Simulation summary

ThCr2Si2-type SrPd2Sb2 by r2SCAN+rVV10 -> net magnetization 0.0 μB per atom
hexagonal HgO (P3_121) by DFT-HSE06 -> calculated minimum direct band gap 2.61 eV
TaSi3C4 (P3m1) by DFT-PBEsol -> elastic stiffness constant C33 492.2 GPa, elastic stiffness constant C44 67.86 GPa, polycrystalline Poisson's ratio ν (Hill average) 0.269, polycrystalline longitudinal elastic wave velocity vl 8.023 km/s, transverse wave speed cT in a polycrystalline solid 4.513 km/s, Debye characteristic temperature from elastic data 667.5 K
MgMoAl4 (F-43m) by DFT-r2SCAN -> E_f -0.1 eV/atom
TaOF3 (Immm), NM calculation by r2SCAN+rVV10 -> E_f -3.3 eV/atom
lithium zinc gallium oxide (LiZnGaO3) (P2_1/c) by DFT-r2SCAN -> density 4.52 g/cm3, energy relative to competing phases 42 meV/atom, E_coh 4.38 eV/atom
xenotime YPO4 by DFT-HSE06 -> E_f -3.2 eV/atom
zincblende ZnSe, (001) in-plane biaxial strain of +1.5%, no out-of-plane cell relaxation by HSE06@PBE -> calculated energy band gap 2.2 eV [expt.: ZnSe (F-43m): band gap 2.7 eV (p-type)]
O'3-NaNiO2 (C2/m), (100) surface, 7.5 Å film by DFT-PBEsol -> average DOS within approximately ±0.2 eV of the Fermi level 0.344 states/eV per atom, near-EF spin polarization -75.07 %, highest spin moment of any atom 0.636 μB
sodium tantalum niobium sulfide (Na2TaNbS4) (P-6m2) by DFT-r2SCAN -> E_f -1.4 eV/atom
calcium indium chloride (CaIn4Cl6) (P4/mnc) by r2SCAN+rVV10 -> density 3.84 g/cm3, energy relative to competing phases 41 meV/atom, E_coh 3.34 eV/atom
Na3TlCl4 (Pm-3m) by DD-RSH-CAM with spin-orbit coupling -> calculated energy band gap 3.3 eV
strontium silver sulfide (SrAg2S2) (P-3m1) by DFT-r2SCAN -> V/N 22 Å³ per atom
nickel manganese iron oxide (NiMnFeO4) (Imma) by r2SCAN+rVV10 -> density 5.47 g/cm3, energy relative to competing phases -12 meV/atom, E_coh 5.29 eV/atom, DOS at EF 0.14 per eV per atom
molybdenum ruthenium nitride (MoRuN) (P4/nmm) by DFT-PBEsol -> E_f -0.2 eV/atom
CaRuSi (P4/nmm) by DFT-PBE -> V/N 20 Å³ per atom
rubidium scandium indium oxide (Rb2ScInO4) (P-3m1), carriers: electrons by PBEsol, with HSE06's band energies -> μn from full matrix elements, maximum over axes 78 cm²/Vs, basal-plane electron mobility (tetragonal, trigonal or hexagonal crystal) 78 cm²/Vs, electron mobility μn parallel to c (tetragonal, trigonal or hexagonal symmetry) 25 cm²/Vs, n-type weighted mobility μn(md*/m0)^(3/2) 23 cm²/Vs, electron momentum relaxation time 17 fs, n-type density-of-states effective mass from HSE06 bands 0.52 m_e
Cu (Fm-3m), -0.8% isotropic strain within the (001) plane by DFT-r2SCAN -> room-temperature resistivity 2 μΩ cm [expt.: unstrained Cu (Fm-3m): resistivity 1.72 μΩ cm (bulk)]
B6O (R-3m), -3% isotropic strain within the (0001) plane by PET-OMAD-S (machine-learned potential) -> E_strained − E_unstrained 28.60 meV/atom, average in-plane stress (tensile positive) -22.24 GPa
TiNbS2 (P-3m1) by DFT-PBE -> shear elastic modulus 105 GPa, Young's modulus E 258 GPa
WO2I2 (I4/mmm) by HSE06 with spin-orbit coupling -> calculated energy band gap 0.0 eV
NbS2Cl2 (C2/m) by r2SCAN+rVV10 -> calculated energy band gap 1.6 eV [expt.: band gap 1.89 eV (single crystal, 298 K, indirect, optical absorption)]
WMoS2Te2 (Cm), atomically thin sheet, 1-layer by r2SCAN+D3(BJ) -> cleavage energy 0.5 J/m²
nickel cadmium arsenide (Ni4CdAs2) (P4_2/mnm) by DFT-r2SCAN -> density 8.56 g/cm3, E_coh 3.75 eV/atom, DOS at EF 0.528 per eV per atom